a hydrogen-like model (on r2SCAN+rVV10's band mass) gives Ge-site Al in tetragonal GeMgSb2 (space group I-42d, No. 122) (remark: a hydrogen-like estimate) a deepest defect level measured from the nearest band edge of 0.02 eV and an aluminum acceptor depth relative to the valence band edge of 0.02 eV.
r2SCAN, against HSE06's band edges predicts that C-site B in 2H-CSi has a deepest defect level measured from the nearest band edge of 0.91 eV and a dopant acceptor ionization energy E_A − E_V of 0.91 eV.
a hydrogen-like model (on r2SCAN+rVV10's band mass) gives Tl-site Ge in orthorhombic As5Mg2Sn2Tl (space group C222, No. 21) (remark: a hydrogen-like estimate) a deepest defect level measured from the nearest band edge of 0.01 eV and a depth of the Ge donor level below the CBM of 0.01 eV.
r2SCAN+rVV10, against HSE06's band edges gives As-site Ge in uzonite (As4S5) a deepest defect level measured from the nearest band edge of 1.20 eV, a depth of the donor charge transition level from the CBM of 1.99 eV and a dopant acceptor ionization energy E_A − E_V of 1.20 eV.